Simulation summary

rhombohedral BaAlBO<sub>6</sub>C in R3c
functional: DFT (PBE)
calculated minimum direct band gap: 3.98 eV

monoclinic AuCaCl<sub>3</sub> in P2/m
functional: hybrid DFT (HSE06)
calculated minimum direct band gap: 5.27 eV
calculated band gap including spin-orbit coupling: 4.56 eV

tetragonal Mg<sub>2</sub>BaF<sub>6</sub> in P4/mmm
functional: hybrid DFT (HSE06)
calculated minimum direct band gap: 9.53 eV

rhombohedral TlRbBr<sub>2</sub> in R-3m
functional: r2SCAN+rVV10
calculated minimum direct band gap: 3.63 eV